Computed values

When HfSn2S3Se3 (space group R3) is calculated with r2SCAN (remark: doubtful: it includes the strain energy of another functional's geometry), the heat of formation is -0.81 eV atom⁻¹. When BaGeO3 (space group R-3) (+1% biaxial strain in the (11-20) plane) is calculated with MGGAC, the computed band gap is 4.47 eV. We ran HSE06 on tetragonal Na2CoP2O7 and found that its largest magnitude of the magnetisation integrated over one Co-centred atomic sphere is 2.53 Bohr magnetons. We ran r2SCAN on B0.39Si0.36P0.25O1.93 glass (remark: a learned potential made the glass) and found that its static dielectric constant is 4.184. We ran r²SCAN+rVV10 on tetragonal AgGaSe2(110) covered by CrB-type TaB(010) (remark: this method failed a lab check: work of separation) and found that its separation work is 2.93 J/m^2. We ran r2SCAN on K2CrRh2S6 (space group C2/m) and found that its saturation magnetic polarisation J_s is 0.099 T and its spin polarization at E_F is 74 %. We ran r2SCAN on Mg2RhAl6 (space group P-3m1) and found that its C_abs/V of a small sphere in water (400–700 nm) is 11 μm²/μm³ and its C_abs/V of a small sphere in water (700–1350 nm) is 3.3 μm²/μm³. When a missing tellurium atom (VTe) in ZnBeTe2 (space group Pmn21) (site 2a at 0 0.1 0.38, in the growth that favours it most) is calculated with r²SCAN+rVV10 with HSE06 band edges (remark: further charges may be stable), the formation energy at the VBM for charge state +2 is 1.47 eV, the formation energy at the VBM for charge state +1 is 2.24 eV, the formation energy at the VBM for charge state 0 is 2.15 eV, the formation energy at the VBM for charge state -1 is 3.88 eV and the formation energy at the VBM for charge state -2 is 5.36 eV. When Y2NiGa8 (space group P4/mmm) is calculated with r2SCAN (remark: metallic, and in good metals electrons carry most of the heat), the Pugh's ductility index (B/G) is 1.79, the longitudinal wave velocity is 4.65 km s⁻¹, the transverse elastic wave velocity v_t is 2.63 km s⁻¹, the mean acoustic wave velocity is 2.93 km s⁻¹, the Debye temp. is 334 K and the κ_min is 0.81 W/mK. When Sr2RhPt3As4 (space group P-4m2) is calculated with r2SCAN, the heat of formation is -0.84 eV atom⁻¹. When amorphous Sr50Si38Ta12 oxide is calculated with a learned potential, the density (d) is 4.280 g/cc, the number density is 65.236 atoms/nm³ and the mean cation co-ordination number is 5.706. When Sr2MgPd4As3 (space group P-4m2) is calculated with r2SCAN, the N_4d(E_F) of Sr in states/(eV·Sr atom) is 0.36, the N_4d(E_F) of Pd in states/(eV·Pd atom) is 0.39, the N_4s(E_F) of As in states/(eV·As atom) is 0.043 and the N_4p(E_F) of As in states/(eV·As atom) is 0.56. We ran r2SCAN on YMgGaSn (space group Pmmm) and found that its second-order elastic constant C44 is 44.1 GPa, its second-order elastic constant C55 is 33.9 GPa and its second-order elastic constant C66 is 36.6 GPa. When ZrTi2Ge (space group Cmcm) is calculated with r2SCAN, the 450 nm reflectance is 48 %, the 550 nm reflectance is 49 %, the 633 nm reflectance is 52 % and the 650 nm reflectance is 53 %. We ran r2SCAN on AlHf4N4 (space group I4/m) and found that its DOS within ~0.2 eV of E_F is 0.418 states/eV per atom. We ran r2SCAN on ScMg2CSb (space group P4/mmm) and found that its second-order elastic constant C11 is 172 GPa, its second-order elastic constant C12 is 47.7 GPa, its second-order elastic constant C13 is 41.1 GPa, its second-order elastic constant C33 is 194 GPa, its second-order elastic constant C44 is 77.2 GPa and its second-order elastic constant C66 is 78.4 GPa. When Tl2BiFeO6 (space group C2/c) is calculated with r²SCAN+U, the electron effective mass is 2.30 m0. We ran HSE06 on Cs3Ca2USe6 (space group C2/m) and found that its computed band gap is 2.39 eV. We ran r²SCAN+U on beta-LiFePO4 and found that its electron effective mass is 48.00 m0. When Ni5CuIn2 (space group Pbam) is calculated with r2SCAN, the ω_p is 3.56 eV, the r.m.s. Fermi speed is 3.18 ×10⁵ m/s, the ρ_0 × λ is 15.4 ×10⁻¹⁶ Ω m², the minimum plasma frequency is 3.34 eV, the largest principal value of ω_p is 3.71 eV and the ρ_0λ along the best axis is 14.5 ×10⁻¹⁶ Ω m². When the (102) K3PdHg2 surface (space group Pnma) is calculated with r2SCAN, the vacuum work function is 2.34 eV. We ran r2SCAN on the (110) KBi2CuS4 surface (space group Cmc21) (outermost layer S, subsurface Bi, from the bulk band edges) and found that its E_vac − E_CBM is 3.47 eV. We ran HSE06 on the (100) ErPtSb surface (space group F-43m) (outermost layer Pt, subsurface ErSb, from the bulk band edges) (remark: 4f levels left out) and found that its surface ionization energy is 4.21 eV. We ran r2SCAN on CoPd6Cu5 (space group Immm) and found that its ω_p is 4.80 eV, its r.m.s. Fermi speed is 4.86 ×10⁵ m/s, its ρ_0 × λ is 14.0 ×10⁻¹⁶ Ω m², its minimum plasma frequency is 4.64 eV, its largest principal value of ω_p is 4.90 eV and its ρ_0λ along the best axis is 12.6 ×10⁻¹⁶ Ω m².